First-principles data

| compound | space group | method | remark | result |
|---|---|---|---|---|
| trigonal CrPb2Se2Te | P3m1, no. 156 | MACE-MPA-0 (machine-learned potential) | doubtful: it relaxed to a cell whose proportions differ from the given one's by over 8% | unit-cell volume 163.9 Å³; number of formula units Z 1; volume per atom 27.32 Å³ |
| tetragonal V2In intermetallic | I4/mmm, no. 139 | DFT-LDA | - | volume of the conventional unit cell (6 atoms) 91.37 Å³ |
| SnS | Cmce | rev-vdW-DF2 | - | volume of the unit cell (16 atoms) 403.0 Å³ |
| tetragonal PSi9W5 | I4mm, no. 107 | r2SCAN meta-GGA | - | unit cell volume (30 atoms) 402.3 Å³; volume per atom 13.41 Å³ |
| tetragonal YPd2Au4 intermetallic | I4/mmm, no. 139 | r2SCAN meta-GGA | - | unit cell volume 257.7 Å³; number of formula units Z 2; volume per atom 18.41 Å³ |
| Nb2W2CN | P4mm | PET-MAD-S 1.6 (machine-learned potential) | - | volume of the conventional unit cell (6 atoms) 76.60 Å³ |
| KF | Fm-3m | DFT-LDA | - | cell volume (8 atoms) 136.7 Å³; volume per atom 17.08 Å³ |
| tetragonal Pr24Mg7Bi intermetallic | P4/mmm, no. 123 | r2SCAN meta-GGA | - | unit-cell volume 1040 Å³; number of formula units Z 1 |
| trigonal potassium sodium niobium oxide K2NaNb3O9 | P3m1, no. 156 | DFT (PBE) | - | cell volume V (15 atoms) 197.5 Å³ |
| rhombohedral NiS | - | vdW-DF-cx | - | volume of the conventional unit cell (hexagonal axes, Z = 9) 240.8 Å³; volume per atom 13.38 Å³ |
| monoclinic Pt2SSeTe2 | Cm, no. 8 | r2SCAN+rVV10 | - | cell volume V 261.6 Å³; number of formula units Z 2 |
| cubic cobalt nickel silicide Co3NiSi8 | Pm-3m, no. 221 | MACE-MPA-0 (machine-learned potential) | - | unit cell volume 156.5 Å³; number of formula units Z 1 |
| cubic tantalum niobium cobalt germanide TaNb3Co4Ge4 | P-43m, no. 215 | OFR2 | - | unit-cell volume 180.0 Å³; number of formula units Z 1 |
| trigonal Al3InN3P | P3m1, no. 156 | DFT-LDA | - | cell volume V (8 atoms) 108.4 Å³ |
| monoclinic hafnium vanadium telluride HfV2Te4 | C2/m, no. 12 | PET-OMat-S (machine-learned potential) | not the ground state | unit-cell volume (14 atoms) 365.2 Å³; volume per atom 26.09 Å³ |
| monoclinic palladium copper silver antimonide Pd6CuAg3Sb2 | Cm, no. 8 | HSE06 hybrid DFT | doubtful: it relaxed to a cell whose proportions differ from the given one's by over 8% | unit-cell volume (Z = 2) 393.6 Å³ |